{"formula": "trigonal HfS₂(0001)/rhombohedral Te₄O₉(0001)", "xc": "r2SCAN+rVV10", "work of separation per unit area [J m⁻²]": 0.288, "shortest nearest-neighbour distance across the interface [angstrom]": 3.17, "potential step due to the interface dipole [eV]": 0.0395}